Computed values

MgCdS2 (R3m), holes by HSE06 + spin-orbit coupling -> thermoelectric power (TEP) at 900 K with doping of 1e+18 per cubic centimetre 737 μV K⁻¹, thermoelectric power (TEP) at 900 K with doping of 1e+19 per cubic centimetre 539 μV K⁻¹, thermoelectric power (TEP) at 900 K with doping of 1e+20 per cubic centimetre 342 μV K⁻¹, thermoelectric power (TEP) at 900 K with doping of 1e+21 per cubic centimetre 160 μV K⁻¹
orthorhombic As1 Mg1 P1 Sr2 (Cmc2<sub>1</sub>), hole carriers by r2SCAN + spin-orbit coupling -> thermoelectric power (TEP) at 900 K with doping of 1e+18 per cubic centimetre 658 μV K⁻¹, thermoelectric power (TEP) at 900 K with doping of 1e+19 per cubic centimetre 461 μV K⁻¹, thermoelectric power (TEP) at 900 K with doping of 1e+20 per cubic centimetre 271 μV K⁻¹, thermoelectric power (TEP) at 900 K with doping of 1e+21 per cubic centimetre 120 μV K⁻¹
orthorhombic Ba1 Mg2 Se3 (Immm), conduction electrons by r2SCAN + spin-orbit coupling -> thermoelectric power (TEP) at 900 K with doping of 1e+18 per cubic centimetre -534 μV K⁻¹, thermoelectric power (TEP) at 900 K with doping of 1e+19 per cubic centimetre -337 μV K⁻¹, thermoelectric power (TEP) at 900 K with doping of 1e+20 per cubic centimetre -157 μV K⁻¹
Ho2O2S (P-3m1), electrons by hybrid DFT (HSE06) -> thermoelectric power (TEP) at 900 K with doping of 1e+18 per cubic centimetre -659 μV K⁻¹, thermoelectric power (TEP) at 900 K with doping of 1e+19 per cubic centimetre -461 μV K⁻¹, thermoelectric power (TEP) at 900 K with doping of 1e+20 per cubic centimetre -269 μV K⁻¹, thermoelectric power (TEP) at 900 K with doping of 1e+21 per cubic centimetre -114 μV K⁻¹
rhombohedral In2 S1 Se1 (R3m), hole carriers by HSE06 + spin-orbit coupling -> thermoelectric power (TEP) at 900 K with doping of 1e+18 per cubic centimetre -26 μV K⁻¹, thermoelectric power (TEP) at 900 K with doping of 1e+19 per cubic centimetre 237 μV K⁻¹, thermoelectric power (TEP) at 900 K with doping of 1e+20 per cubic centimetre 231 μV K⁻¹, thermoelectric power (TEP) at 900 K with doping of 1e+21 per cubic centimetre 85 μV K⁻¹
orthorhombic Ca2 N4 W1 Zn1 (Pmn2<sub>1</sub>), hole carriers by r2SCAN + spin-orbit coupling (remark: The holes are so heavy that they may hop rather than move in bands, which the calculation assumes) -> thermoelectric power (TEP) at 900 K with doping of 1e+18 per cubic centimetre 874 μV K⁻¹, thermoelectric power (TEP) at 900 K with doping of 1e+19 per cubic centimetre 675 μV K⁻¹, thermoelectric power (TEP) at 900 K with doping of 1e+20 per cubic centimetre 477 μV K⁻¹, thermoelectric power (TEP) at 900 K with doping of 1e+21 per cubic centimetre 279 μV K⁻¹
tetragonal Ag2 Ga1 In1 Te4 (I-42m), conduction electrons by HSE06 + spin-orbit coupling -> thermoelectric power (TEP) at 900 K with doping of 1e+18 per cubic centimetre -284 μV K⁻¹, thermoelectric power (TEP) at 900 K with doping of 1e+19 per cubic centimetre -244 μV K⁻¹, thermoelectric power (TEP) at 900 K with doping of 1e+20 per cubic centimetre -137 μV K⁻¹
orthorhombic S2 Se1 Sr3 (Immm), hole carriers by r2SCAN + spin-orbit coupling -> thermoelectric power (TEP) at 900 K with doping of 1e+18 per cubic centimetre 700 μV K⁻¹, thermoelectric power (TEP) at 900 K with doping of 1e+19 per cubic centimetre 502 μV K⁻¹, thermoelectric power (TEP) at 900 K with doping of 1e+20 per cubic centimetre 310 μV K⁻¹, thermoelectric power (TEP) at 900 K with doping of 1e+21 per cubic centimetre 150 μV K⁻¹
tetragonal lithium hexafluoroplatinate(IV) (P4<sub>2</sub>/mnm), conduction electrons by HSE06 + spin-orbit coupling -> thermoelectric power (TEP) at 900 K with doping of 1e+18 per cubic centimetre -846 μV K⁻¹, thermoelectric power (TEP) at 900 K with doping of 1e+19 per cubic centimetre -647 μV K⁻¹, thermoelectric power (TEP) at 900 K with doping of 1e+20 per cubic centimetre -448 μV K⁻¹, thermoelectric power (TEP) at 900 K with doping of 1e+21 per cubic centimetre -249 μV K⁻¹
LiSmGe (P-62m), electrons by hybrid DFT (HSE06) -> thermoelectric power (TEP) at 900 K with doping of 1e+20 per cubic centimetre -68 μV K⁻¹, thermoelectric power (TEP) at 900 K with doping of 1e+21 per cubic centimetre -31 μV K⁻¹
monoclinic Cs2 Se4 Si1 (C2/m), hole carriers by HSE06 + spin-orbit coupling -> thermoelectric power (TEP) at 900 K with doping of 1e+18 per cubic centimetre 702 μV K⁻¹, thermoelectric power (TEP) at 900 K with doping of 1e+19 per cubic centimetre 503 μV K⁻¹, thermoelectric power (TEP) at 900 K with doping of 1e+20 per cubic centimetre 305 μV K⁻¹, thermoelectric power (TEP) at 900 K with doping of 1e+21 per cubic centimetre 111 μV K⁻¹
rhombohedral La6 Mo1 O12 (R-3), conduction electrons by HSE06 + spin-orbit coupling (remark: The electrons are so heavy that they may hop rather than move in bands, which the calculation assumes) -> thermoelectric power (TEP) at 900 K with doping of 1e+18 per cubic centimetre -802 μV K⁻¹, thermoelectric power (TEP) at 900 K with doping of 1e+19 per cubic centimetre -603 μV K⁻¹, thermoelectric power (TEP) at 900 K with doping of 1e+20 per cubic centimetre -404 μV K⁻¹, thermoelectric power (TEP) at 900 K with doping of 1e+21 per cubic centimetre -202 μV K⁻¹
cubic Cu4 In1 Tb1 (F-43m), conduction electrons by r2SCAN + spin-orbit coupling (remark: The undoped crystal's own electrons and holes change the coefficient by 10 μV/K or more up to 10²⁰ per cm³ at 300 K, up to 10²⁰ at 600 K and up to 10²⁰ at 900 K, and the second set's often at heavier doping and lower temperature too. Those values, of which some even have their sign reversed, hang on the overlap, and on giving electrons and holes the same relaxation time. r2SCAN can close a real gap. In the DFT code and without spin-orbit coupling, HSE06 gives these bands no gap) -> thermoelectric power (TEP) at 900 K with doping of 1e+18 per cubic centimetre 3 μV K⁻¹, thermoelectric power (TEP) at 900 K with doping of 1e+19 per cubic centimetre 0 μV K⁻¹, thermoelectric power (TEP) at 900 K with doping of 1e+20 per cubic centimetre -28 μV K⁻¹, thermoelectric power (TEP) at 900 K with doping of 1e+21 per cubic centimetre -82 μV K⁻¹
tetragonal lutetium disilicate (P4<sub>3</sub>2<sub>1</sub>2), conduction electrons by HSE06 + spin-orbit coupling -> thermoelectric power (TEP) at 900 K with doping of 1e+18 per cubic centimetre -535 μV K⁻¹, thermoelectric power (TEP) at 900 K with doping of 1e+19 per cubic centimetre -338 μV K⁻¹, thermoelectric power (TEP) at 900 K with doping of 1e+20 per cubic centimetre -156 μV K⁻¹
Mg2HfO4 (C2/m), holes by r2SCAN + spin-orbit coupling -> thermoelectric power (TEP) at 900 K with doping of 1e+18 per cubic centimetre 782 μV K⁻¹, thermoelectric power (TEP) at 900 K with doping of 1e+19 per cubic centimetre 584 μV K⁻¹, thermoelectric power (TEP) at 900 K with doping of 1e+20 per cubic centimetre 389 μV K⁻¹, thermoelectric power (TEP) at 900 K with doping of 1e+21 per cubic centimetre 217 μV K⁻¹
beta1-Cu<sub>3</sub>Al (Fm-3m), conduction electrons by r2SCAN + spin-orbit coupling (remark: The undoped crystal's own electrons and holes change the coefficient by 10 μV/K or more up to 10²¹ per cm³ at 300 K, up to 10²¹ at 600 K and up to 10²¹ at 900 K, and the second set's often at heavier doping and lower temperature too. Those values hang on the overlap, and on giving electrons and holes the same relaxation time. r2SCAN can close a real gap) -> thermoelectric power (TEP) at 900 K with doping of 1e+18 per cubic centimetre 0 μV K⁻¹, thermoelectric power (TEP) at 900 K with doping of 1e+19 per cubic centimetre 0 μV K⁻¹, thermoelectric power (TEP) at 900 K with doping of 1e+20 per cubic centimetre 0 μV K⁻¹, thermoelectric power (TEP) at 900 K with doping of 1e+21 per cubic centimetre 0 μV K⁻¹